compound  space group  theory  remark  result
Nb4N5/Cd2SeTe(001) Schottky contact  -  r2SCAN with HSE06 band edges  this method failed its lab check  electron barrier 0.09 eV; hole barrier 1.01 eV
HgNiF2  Fdd2  r2SCAN+U  -  hole mass (along b) 0.30 m_e; hole mass (along a) 0.34 m_e; hole mass (along c) 0.65 m_e
HfSiO4(100) [I4_1/amd]/CdSnP2(101) [I-42d] stack  -  r2SCAN+rVV10 with HSE06 band edges  -  valence offset (film less substrate) -3.92 eV; conduction offset (film less substrate) 2.17 eV
TlPrP2S7  P21/c  r2SCAN+rVV10  -  field gradient Vzz (Tl) -2.94 ×10²¹ V/m²; field gradient's asymmetry (Tl) 0.91